We ran DFT (r2SCAN) on F1 O4 S1 Tl3 in P-43m, #215 and found that its number of electrons in occupied 6s states per Tl atom is 1.8, its centroid of the occupied Tl 6s PDOS (E_VBM = 0) is -2.94 eV, its number of electrons in occupied 6p states per Tl atom is 0.5, its centroid of the occupied Tl 6p PDOS (E_VBM = 0) is -3.77 eV, its number of electrons in occupied 3p states per S atom is 1.2 and its centroid of the occupied S 3p PDOS (E_VBM = 0) is -6.47 eV. When In2 Ir3 Sn2 in C2/m, #12 is calculated with DFT (r2SCAN), the 400–700 nm absorption cross section per volume of a sphere in water in the small-particle limit is 19 μm²/μm³ and the 700–1350 nm absorption cross section per volume of a sphere in water in the small-particle limit is 5.7 μm²/μm³. When a magnesium-on-zirconium substitution neighboring an aluminum-on-zirconium substitution in monoclinic zirconia in P21/c, #14 is calculated with hybrid DFT (HSE06) (remark: the host may rearrange around Al_Zr–Mg_Zr(+2); another spin is within 0.1 eV), the net magnetic moment of the defect with charge +2 is 3 μB. When Al2 Au8 Pd1 in C2/m, #12 is calculated with DFT (r2SCAN), the 400–700 nm absorption cross section per volume of a sphere in water in the small-particle limit is 24 μm²/μm³ and the 700–1350 nm absorption cross section per volume of a sphere in water in the small-particle limit is 2.9 μm²/μm³. When Cr1 F40 In8 Mg7 in P-1, #2 is calculated with hybrid DFT (HSE06), the computed band gap Eg is 1.96 eV. We ran DFT (r2SCAN) on La1 Ni2 P4 in I4/mmm, #139 and found that its atomic volume is 16.6 Å3/atom. When Cs1 F6 O1 Re1 in P21/c, #14 is calculated with DFT (r2SCAN), the Re quadrupolar coupling magnitude is 1485 MHz, the max. NQR freq. (Re) is 445 MHz, the O-site Vzz is -6.86 ×10²¹ V/m², the oxygen electric field gradient (EFG) asymmetry parameter is 0.03, the O quadrupolar coupling magnitude is 4.25 MHz and the max. NQR freq. (O) is 1.27 MHz. We ran r2SCAN+rVV10 on Ce1 K3 S6 U2 in C2/m, #12 and found that its average Bader volume per K atom is 21.0 Å³, its average Bader volume per Ce atom is 20.9 Å³, its average Bader volume per U atom is 21.6 Å³ and its average Bader volume per S atom is 33.4 Å³.